compound, space group, functional, result
V4GaGeN2, P-6m2, r²SCAN, T_ord (mean field) 377 K; magnon bandwidth W 367 meV
Ca2V(HPO4)2(PO4)·H2O, "C2/c, no. 15", r²SCAN+U, T_ord (mean field) 3.7 K; Weiss temperature 3.7 K; magnon bandwidth W 1.9 meV
MnHg3Br8, "R-3m, no. 166", r²SCAN+U+rVV10, T_ord (mean field) 2.0 K; Weiss temperature -6.0 K
AuGdBaSe2S, "Cmcm, no. 63", r²SCAN+rVV10, T_ord (mean field) 1.7 K; Weiss temperature -2.7 K
RhCr, "Pmma, no. 51", r²SCAN, T_ord (mean field) 1260 K; Weiss temperature -1360 K; magnon bandwidth W 360 meV; largest spin-wave velocity 99 km s⁻¹
Mn3Rb6Cl14, "P3, no. 143", r²SCAN+U+rVV10, T_ord (mean field) 5.5 K; Weiss temperature 3.1 K
RhRb4O4, "I4/m, no. 87", r²SCAN, T_ord (mean field) 42 K; Weiss temperature -42 K; magnon bandwidth W 7.2 meV; largest spin-wave velocity 4.6 km s⁻¹
Sr3NiIr2O9, P-3m1, r²SCAN, T_ord (mean field) 740 K; Weiss temperature 672 K; magnon bandwidth W 405 meV
MnSn2Te3, Pnma, r²SCAN, T_ord (mean field) 171 K; Weiss temperature -209 K; magnon bandwidth W 19 meV